Computed values

DFT (r2SCAN) predicts that Mg3Ni [P42/mnm] has an unscreened Drude plasma frequency ħω_p of 4.18 eV, a lowest unscreened intraband plasma energy over electric-field directions of 3.84 eV, a lowest bulk plasmon energy of 11.19 eV, a Q$_{LSP}$ (−ε′/ε″) at 633 nm of 0.22, a total solar absorptance of an opaque surface of 33 % and a T$_{lum}$ (film thickness 10 nm) of 23 %.

DFT (r2SCAN) gives Y$_3$NS$_2$ [P$\bar{3}$m1] an unscreened Drude plasma frequency ħω_p of 5.00 eV, a lowest unscreened intraband plasma energy over electric-field directions of 4.72 eV, a lowest bulk plasmon energy of 2.35 eV, a width of the transparent region above the plasmon frequency of 0.34 eV, a Q$_{LSP}$ (−ε′/ε″) at 633 nm of 2.2 and a total solar absorptance of an opaque surface of 34 %.

DFT (r2SCAN) gives Rh$_4$Pd$_5$Ge$_4$ [I4/m] an unscreened Drude plasma frequency ħω_p of 3.27 eV, a lowest unscreened intraband plasma energy over electric-field directions of 2.95 eV, a lowest bulk plasmon energy of 16.11 eV, a Q$_{LSP}$ (−ε′/ε″) at 633 nm of 0.05, a total solar absorptance of an opaque surface of 41 % and a T$_{lum}$ (film thickness 10 nm) of 25 %.

DFT (r2SCAN) gives Ni3Ir [C2/m] an unscreened Drude plasma frequency ħω_p of 5.46 eV, a lowest unscreened intraband plasma energy over electric-field directions of 3.82 eV, a Q$_{LSP}$ (−ε′/ε″) at 633 nm of 0.55, a total solar absorptance of an opaque surface of 27 %, a T$_{lum}$ (film thickness 10 nm) of 15 % and an interband ε$_2$ averaged over 800–2500 nm of 70.

r2SCAN+rVV10 predicts that Y$_4$CI$_5$ [C2/m] has an unscreened Drude plasma frequency ħω_p of 1.66 eV, a lowest unscreened intraband plasma energy over electric-field directions of 0.44 eV, a lowest bulk plasmon energy of 0.85 eV, a width of the transparent region above the plasmon frequency of 0.00 eV, a total solar absorptance of an opaque surface of 73 % and a T$_{lum}$ (film thickness 10 nm) of 66 %.

DFT (r2SCAN) predicts that LaSc$_4$Ga$_5$ [P4/mmm] has an unscreened Drude plasma frequency ħω_p of 3.30 eV, a lowest unscreened intraband plasma energy over electric-field directions of 1.86 eV, a lowest bulk plasmon energy of 13.75 eV, a Q$_{LSP}$ (−ε′/ε″) at 633 nm of 0.05, a total solar absorptance of an opaque surface of 40 % and a T$_{lum}$ (film thickness 10 nm) of 19 %.

DFT (r2SCAN) gives La$_3$Pd$_4$Ag$_2$ [C2/m] an unscreened Drude plasma frequency ħω_p of 2.93 eV, a lowest unscreened intraband plasma energy over electric-field directions of 2.45 eV, a lowest bulk plasmon energy of 9.51 eV, a Q$_{LSP}$ (−ε′/ε″) at 633 nm of 0.16, a total solar absorptance of an opaque surface of 45 % and a T$_{lum}$ (film thickness 10 nm) of 36 %.

DFT (r2SCAN) predicts that TaPt$_3$Zn$_2$ [P4/mmm] has an unscreened Drude plasma frequency ħω_p of 5.94 eV, a lowest unscreened intraband plasma energy over electric-field directions of 5.82 eV, a lowest bulk plasmon energy of 19.09 eV, a Q$_{LSP}$ (−ε′/ε″) at 633 nm of 0.25, a total solar absorptance of an opaque surface of 37 % and a T$_{lum}$ (film thickness 10 nm) of 22 %.

DFT (r2SCAN) gives Sc$_6$BiSb$_3$As$_2$ [C2/m] an unscreened Drude plasma frequency ħω_p of 2.56 eV, a lowest unscreened intraband plasma energy over electric-field directions of 2.50 eV, a lowest bulk plasmon energy of 16.07 eV, a total solar absorptance of an opaque surface of 56 %, a T$_{lum}$ (film thickness 10 nm) of 31 % and a bandwidth of hyperbolic dispersion of 0.00 eV.

DFT (r2SCAN) predicts that ScTiCu4ZnGa [P4/mmm] has an unscreened Drude plasma frequency ħω_p of 4.17 eV, a lowest bulk plasmon energy of 14.44 eV, a Q$_{LSP}$ (−ε′/ε″) at 633 nm of 0.05, a total solar absorptance of an opaque surface of 47 %, a T$_{lum}$ (film thickness 10 nm) of 39 % and a bandwidth of hyperbolic dispersion of 0.00 eV.

DFT (r2SCAN) gives Ca2TlN [Cmcm] an unscreened Drude plasma frequency ħω_p of 3.11 eV, a lowest unscreened intraband plasma energy over electric-field directions of 0.51 eV, a lowest bulk plasmon energy of 5.58 eV, a total solar absorptance of an opaque surface of 50 %, a T$_{lum}$ (film thickness 10 nm) of 49 % and a bandwidth of hyperbolic dispersion of 1.27 eV.

DFT (r2SCAN) predicts that LiIrIn$_2$ [Fm$\bar{3}$m] has an unscreened Drude plasma frequency ħω_p of 7.05 eV, a lowest bulk plasmon energy of 12.29 eV, a Q$_{LSP}$ (−ε′/ε″) at 633 nm of 0.15, a total solar absorptance of an opaque surface of 35 %, a T$_{lum}$ (film thickness 10 nm) of 44 % and an interband ε$_2$ averaged over 800–2500 nm of 15.

DFT (r2SCAN) predicts that ZrCr2 [Cmcm] has an unscreened Drude plasma frequency ħω_p of 2.24 eV, a lowest unscreened intraband plasma energy over electric-field directions of 2.16 eV, a total solar absorptance of an opaque surface of 41 %, a T$_{lum}$ (film thickness 10 nm) of 18 % and an interband ε$_2$ averaged over 800–2500 nm of 49.

DFT (r2SCAN) predicts that Y$_2$CoSn$_6$ [Cmmm] has an unscreened Drude plasma frequency ħω_p of 4.05 eV, a lowest unscreened intraband plasma energy over electric-field directions of 2.70 eV, a lowest bulk plasmon energy of 14.27 eV, a total solar absorptance of an opaque surface of 43 %, a T$_{lum}$ (film thickness 10 nm) of 20 % and a bandwidth of hyperbolic dispersion of 0.00 eV.

DFT (r2SCAN) gives Ag2Au4Zn5 [C2/m] an unscreened Drude plasma frequency ħω_p of 6.70 eV, a lowest unscreened intraband plasma energy over electric-field directions of 6.46 eV, a Q$_{LSP}$ (−ε′/ε″) at 633 nm of 2.0, a total solar absorptance of an opaque surface of 17 %, a T$_{lum}$ (film thickness 10 nm) of 28 % and a bandwidth of hyperbolic dispersion of 0.00 eV.

r2SCAN+rVV10 gives AuGa$_2$Se$_4$ [P$\bar{4}$2m] an unscreened Drude plasma frequency ħω_p of 2.66 eV, a lowest unscreened intraband plasma energy over electric-field directions of 1.22 eV, a lowest bulk plasmon energy of 16.26 eV, a total solar absorptance of an opaque surface of 72 %, a T$_{lum}$ (film thickness 10 nm) of 73 % and a bandwidth of hyperbolic dispersion of 0.43 eV.

DFT (r2SCAN) gives Ti$_2$CoB$_2$ [P4/mbm] an unscreened Drude plasma frequency ħω_p of 2.99 eV, a lowest bulk plasmon energy of 21.22 eV, a total solar absorptance of an opaque surface of 48 %, a T$_{lum}$ (film thickness 10 nm) of 20 %, a bandwidth of hyperbolic dispersion of 0.00 eV and an interband ε$_2$ averaged over 800–2500 nm of 27.

DFT (r2SCAN) gives Y$_3$Cu$_2$Si$_3$ [Cmcm] an unscreened Drude plasma frequency ħω_p of 2.42 eV, a lowest unscreened intraband plasma energy over electric-field directions of 1.86 eV, a lowest bulk plasmon energy of 15.02 eV, a total solar absorptance of an opaque surface of 50 %, a T$_{lum}$ (film thickness 10 nm) of 32 % and a bandwidth of hyperbolic dispersion of 0.00 eV.

DFT (r2SCAN) predicts that Nb$_2$CrRu [P4/mmm] has an unscreened Drude plasma frequency ħω_p of 4.18 eV, a lowest unscreened intraband plasma energy over electric-field directions of 3.90 eV, a lowest bulk plasmon energy of 10.90 eV, a Q$_{LSP}$ (−ε′/ε″) at 633 nm of 0.09, a total solar absorptance of an opaque surface of 37 % and a T$_{lum}$ (film thickness 10 nm) of 14 %.

DFT (r2SCAN) gives Ca2MgCu4Ge3 [P-4m2] an unscreened Drude plasma frequency ħω_p of 5.10 eV, a lowest bulk plasmon energy of 13.86 eV, a Q$_{LSP}$ (−ε′/ε″) at 633 nm of 0.72, a total solar absorptance of an opaque surface of 39 %, a T$_{lum}$ (film thickness 10 nm) of 48 % and a bandwidth of hyperbolic dispersion of 0.00 eV.

DFT (r2SCAN) predicts that La$_2$Pd$_2$SbP [P$\bar{6}$m2] has an unscreened Drude plasma frequency ħω_p of 1.53 eV, a lowest unscreened intraband plasma energy over electric-field directions of 0.56 eV, a lowest bulk plasmon energy of 13.24 eV, a total solar absorptance of an opaque surface of 54 %, a T$_{lum}$ (film thickness 10 nm) of 30 % and a bandwidth of hyperbolic dispersion of 0.06 eV.

DFT (r2SCAN) gives MnCuAl [P4/nmm] an unscreened Drude plasma frequency ħω_p of 4.46 eV, a lowest unscreened intraband plasma energy over electric-field directions of 3.42 eV, a lowest bulk plasmon energy of 16.16 eV, a Q$_{LSP}$ (−ε′/ε″) at 633 nm of 0.02, a total solar absorptance of an opaque surface of 40 % and a T$_{lum}$ (film thickness 10 nm) of 23 %.

DFT (r2SCAN) gives Y4MgPd5 [P4/mmm] an unscreened Drude plasma frequency ħω_p of 5.32 eV, a lowest unscreened intraband plasma energy over electric-field directions of 4.59 eV, a lowest bulk plasmon energy of 10.42 eV, a Q$_{LSP}$ (−ε′/ε″) at 633 nm of 0.71, a total solar absorptance of an opaque surface of 37 % and a T$_{lum}$ (film thickness 10 nm) of 45 %.

DFT (r2SCAN) gives Co$_2$Ni$_3$Ir [Cmmm] an unscreened Drude plasma frequency ħω_p of 5.28 eV, a lowest unscreened intraband plasma energy over electric-field directions of 5.07 eV, a Q$_{LSP}$ (−ε′/ε″) at 633 nm of 0.33, a total solar absorptance of an opaque surface of 31 %, a T$_{lum}$ (film thickness 10 nm) of 15 % and a bandwidth of hyperbolic dispersion of 0.00 eV.